According to HSE, the (010) face of Al2MnWO8 (aluminum manganese tungsten oxide) in Cmmm (9.7 Å thick layer) has a VBM depth below vacuum of 8.1 eV.
According to AM05, In2GaAlZn4Ba2 in Amm2 has a density of states within about 0.2 eV of the Fermi energy of 0.400 states/eV per atom.
According to GGA-PBEsol, FrLiHgTe2 in I-4m2 (remark: without LO-TO splitting) has a highest-frequency Γ mode without LO–TO splitting of 265 cm-1.
According to HSE06 + spin-orbit coupling, holes in NaAlP2O7 in P21/c has a Seebeck coefficient at 300 K and a carrier concentration of 1e+18 cm⁻³ of 680 μV K⁻¹, a Seebeck coefficient at 300 K and a carrier concentration of 1e+19 cm⁻³ of 482 μV K⁻¹, a Seebeck coefficient at 300 K and a carrier concentration of 1e+20 cm⁻³ of 284 μV K⁻¹ and a Seebeck coefficient at 300 K and a carrier concentration of 1e+21 cm⁻³ of 95 μV K⁻¹.
At the r²SCAN level, half-Heusler NiHoSb shows a Raman shift of the strongest line of 177 cm-1, an integrated intensity of the strongest Raman line as a percentage of the total of 81, a Raman efficiency (strongest line) of 9100 ×10⁻⁹ per cm per sr, a total Raman efficiency S_tot of 11000 ×10⁻⁹ per cm per sr and an average electronic contribution to the dielectric constant of 16.69.
According to r²SCAN, Ta2Pt9Al in P4/mmm has a ηQ(Ta) of 0.00, an electric field gradient (EFG) Vzz at aluminum nuclei of 0.31 ×10²¹ V/m² and a ηQ(Al) of 0.00.
According to r²SCAN+rVV10, Cs4Au2BiSb (cesium gold bismuth antimonide) in Amm2 has a vibrational contribution to the free energy at 50 K of 8 meV per atom, a vibrational contribution to the free energy at 100 K of -6 meV per atom, a vibrational contribution to the free energy at 200 K of -50 meV per atom, a vibrational contribution to the free energy at 298 K of -105 meV per atom, a vibrational contribution to the free energy at 600 K of -321 meV per atom and a vibrational contribution to the free energy at 1000 K of -668 meV per atom.
According to r²SCAN, Ti2MoIr in P4/mmm has an unscreened plasma energy of the conduction electrons of 5.42 eV, a lowest of the three principal unscreened plasma energies of 5.06 eV, a lowest plasmon energy of 11.60 eV, a plasmonic quality factor −ε1/ε2 at 633 nm of 0.00, a solar absorptance αs (opaque) of 39 % and a daylight transmittance of a 10 nm film of 14 %.